First-principles data

crystal	space group	method	volume [Å³/atom]
ZnBe2Te3	Cmc2_1	DFT-r2SCAN	24.5